DFT results

Task: estimate the r²SCAN+U result for Fe2V3O8 in Cmc21.
Answer: formation energy from the elements -2.19 eV per atom

Task: estimate the RPA@r²SCAN result for PbB2GeO6 in R-3.
Answer: formation energy from the elements -2.15 eV per atom

Task: estimate the r2SCAN meta-GGA result for CaRh2 in Fd-3m.
Answer: largest phonon frequency in the Brillouin zone 259 1/cm, mean phonon frequency 148 1/cm, Debye temperature from the mean phonon frequency 284 K, widest phononic band gap 0 1/cm, vibrational zero-point energy 27.6 meV/atom and specific heat cv at 298 K 0.290 J/g·K

Q: What does r2SCAN meta-GGA give for Mg2Zr5O12 in P-1?
A: The max. polar LO freq. is 761 1/cm.

Q: What does rev-vdW-DF2 give for 1T-NbS2 in P-3m1 (+2.4% uniaxial deformation along [1-100])?
A: The electronic DOS in a window of about ±0.2 eV centered on the Fermi energy is 0.610 states/eV per atom, the average vF is 4.424 10⁵ m/s, the ΔE vs. the undeformed cell is 4.607 meV/atom and the tension-positive uniaxial stress is 3.336 GPa.

Task: estimate the HSE06 hybrid DFT result for the F–H complex (F_i–H_i) in InGaZnO4 in P2/m (long-range-ordered alloy) (remark: F_i–H_i(+2) is lower with its parts further apart; the host may rearrange around F_i–H_i(+2)).
Answer: total spin moment for q = +2 2 μB

Task: estimate the r2SCAN meta-GGA result for Ca3Hf2TiAs6 in C2/m.
Answer: Ca 3d PDOS at EF (states/eV/Ca atom) 0.088, Hf 5d PDOS at EF (states/eV/Hf atom) 0.19, Ti 3d PDOS at EF (states/eV/Ti atom) 0.42, As 4s PDOS at EF (states/eV/As atom) 0.001 and As 4p PDOS at EF (states/eV/As atom) 0.10

Q: What does r²SCAN shifted to the HSE06 gap give for PdSO4 in C2/c?
A: The long-wavelength refractive index is 1.86, the electronic contribution to the dielectric constant is 3.46, the 589 nm refractive index is 1.93, the Δn(λ → ∞) is 0.139, the birefringence (λ = 589 nm) is 0.153 and the Abbe value is 14.

Q: What does PBEsol+SOC give for AlB2-type PuB2 in P6/mmm (+3% uniaxial strain along [0001], other dimensions held) (remark: not the ground state)?
A: The magnetic moment per atom is 1.07 μB/atom.

Q: What does DFT (PBEsol) give for BaNbP2O8 in P-3m1 (+1.12% shear strain between [0001] and [1-100]) (remark: doubtful: a missing or small moment may come from starting with too little spin, or none)?
A: The electronic DOS in a window of about ±0.4 eV centered on the Fermi energy is 0.361 states/eV per atom.

Task: estimate the r2SCAN meta-GGA result for Mg2ZnCd3O6 in P1 (remark: doubtful).
Answer: low-frequency dielectric constant 8.5

Q: What does r²SCAN+rVV10 give for chalcopyrite CdSnAs2?
A: The B0 is 58 GPa.

Q: What does r²SCAN+rVV10 give for Cs2Sc2PaSe6 in C2/m?
A: The m(Pa) is 0.95 μB.

Task: estimate the r2SCAN meta-GGA result for HfNbMo6 in Amm2.
Answer: lightness in the CIE L*a*b* color space 82, a* coordinate in CIELAB color space -1, b* value 2 and colour coordinate C* (CIELAB) 2

Q: What does HSE06 hybrid DFT give for electrons trapped by the film itself in amorphous Si2N2O (remark: this method failed its lab check in oxides; a learned potential made the glass)?
A: The standard deviation of the (0/-1) charge transition level above the VBM across sites is 0.50 eV, the standard deviation of the (-1/-2) charge transition level above the VBM across sites is 0.48 eV and the standard deviation of the (0/-2) charge transition level above the VBM across sites is 0.34 eV.

Task: estimate the r²SCAN+rVV10 result for ordered RaSe0.8S0.2 in Immm.
Answer: electron occupation of the 4p subshell per selenium atom 5.5, normalized first moment of the occupied Se 4p projected density of states about the VBM -0.67 eV, electron occupation of the 3p subshell per sulfur atom 5.5 and normalized first moment of the occupied S 3p projected density of states about the VBM -0.78 eV

Task: estimate the r²SCAN+rVV10 result for K2NiAs2 in Cmcm.
Answer: electron effective mass along a 0.12 m0, electron effective mass along c 0.87 m0 and electron effective mass along [010] 24 m0

Task: estimate the PET-OMat-S (machine-learned potential) result for a Sr dopant on a K site (site 2 of 2) in K2InBiCl6 in R3 (sublattice concentration 1/8).
Answer: energy of substitution -1.07 eV

Q: What does r²SCAN+rVV10 with HSE06 band edges give for a Te vacancy defect in antifluorite K2Te (under the most favorable growth conditions for the defect) (remark: further charges may be stable)?
A: The formation energy for EF in the middle of the band gap is -0.14 eV.

Task: estimate the r2SCAN meta-GGA result for RhPtSn2 in P-3m1.
Answer: Rh–Sn nearest-neighbor distance 2.69 Å and Pt–Sn nearest-neighbor distance 2.74 Å

Task: estimate the r2SCAN meta-GGA result for La6NiSn2 in Fm-3m.
Answer: position of the reflectivity dip 520 nm and dip reflectance 44 %

Q: What does MACE-MPA-0 (machine-learned potential) give for Ca2PSb2 in Immm?
A: The lowest optical phonon frequency at Γ (imaginary shown as negative) is 71.37 1/cm.

Task: estimate the HSE06 hybrid DFT result for AgCoSe2 in R-3m.
Answer: calculated Eg 0.56 eV

Task: estimate the r²SCAN+SOC result for holes in NH4VO2(SO4)·3H2O in P21 (remark: The holes are so heavy that they may hop rather than move in bands, which the calculation assumes).
Answer: S (600 K, doping 1e+18 cm⁻³) 838 μV K⁻¹, S (600 K, doping 1e+19 cm⁻³) 640 μV K⁻¹, S (600 K, doping 1e+20 cm⁻³) 441 μV K⁻¹ and S (600 K, doping 1e+21 cm⁻³) 242 μV K⁻¹

Q: What does r2SCAN meta-GGA give for Sr3MgSi2O8 in C2/c?
A: The density of states effective mass for electrons is 0.45 m0, the effective conduction band density of states (300 K) is 7.5e+18 cm⁻³, the energy difference between the first and second conduction bands is 0.69 eV, the valence-band hole effective mass is 7.1 m0, the hole DOS effective mass is 8.0 m0 and the effective density of states for holes at T = 300 K is 5.7e+20 cm⁻³.

Q: What does r²SCAN+rVV10 give for a film of hexagonal YGa2 (11-20) on hexagonal CaIn2P2 (0001)?
A: The shortest nearest-neighbour distance across the interface is 2.64 Å and the dipole-induced potential shift at the interface is 0.12 eV.

Task: estimate the r²SCAN+rVV10 result for K2TcI2Cl4 in C2/m.
Answer: Tc quadrupolar coupling constant CQ (absolute value) 11.7 MHz, highest pure quadrupole resonance frequency of technetium 1.94 MHz, electric field gradient (EFG) Vzz at iodine nuclei 47.9 ×10²¹ V/m², EFG asymmetry (I) 0.01, I quadrupolar coupling constant CQ (absolute value) 796 MHz and highest pure quadrupole resonance frequency of iodine 239 MHz

Q: What does r2SCAN meta-GGA give for Zr3TiN4 in R-3m?
A: The room-temperature resistivity is 21.3 uOhm cm.

Q: What does HSE06 hybrid DFT give for Ga2Al2BSb5 in R3m (remark: doubtful: it includes the strain energy of another functional's geometry)?
A: The formation energy from the elements is -0.03 eV per atom.

Q: What does r2SCAN meta-GGA give for Lu3ScO6 in R-3?
A: The density of states effective mass for electrons is 0.49 m0, the effective conduction band density of states (300 K) is 8.6e+18 cm⁻³, the energy difference between the first and second conduction bands is 0.47 eV, the valence-band hole effective mass is 6.1 m0, the hole DOS effective mass is 9.9 m0 and the effective density of states for holes at T = 300 K is 7.9e+20 cm⁻³.

Q: What does DFT (PBEsol) give for Sc3Pt2Al in Immm ((001) plane strained biaxially by -3%, remaining dimensions unchanged)?
A: The lowest optical phonon frequency at Γ (imaginary shown as negative) is 64.02 1/cm.

Task: estimate the r²SCAN+rVV10 result for a neutral Sn vacancy defect in chalcopyrite ZnSnAs2 in I-42d (in the tin-rich limit) (remark: ends as As on Sn's site beside a vacancy of As).
Answer: Δμ_tot 0.0 μB